Formula; Space group; Functional; Remark; Magnetic moment [μB/formula unit]
hexagonal Mn5Si3; P63/mcm; LDA; -; 0.00
Rb4AuI3; I4/mmm; r²SCAN; -; 0.00
Mn4Rh3O14; P42/mnm; r²SCAN+U; the magnetic order is undecided; 3.07
ScMn6Sn6; P6/mmm; GGA-PBE; other calculations of this phase find no net moment; 12.82
LaHg2F7; Imm2; r²SCAN; -; 0.00
BaCuSb2; Cmcm; r²SCAN+rVV10; -; 0.00
AgTe2; Pa-3; r²SCAN+rVV10; -; 0.00
YAl3N4; Cm; r²SCANh; -; 0.00
BiCrBr6; C2; LDA (VWN); -; 3.00
Lu2Os2I; P-6m2; r²SCAN; -; 0.00
wolframite-type ScTaO4; P2/c; GGA-PBEsol; -; 0.00
InGaO2; P21/m; r²SCAN; -; 0.00
Ta2VS2Se4; P3m1; GGA-PBEsol; another spin order may be lower; 0.75
Ta2Ir2InSb; I-42d; r²SCAN; -; 0.00
Na2Pu2O7; C2/m; r²SCAN; -; 4.00
Li3Co3RuO8; R-3m; PBE+U; another spin order may be lower; 2.00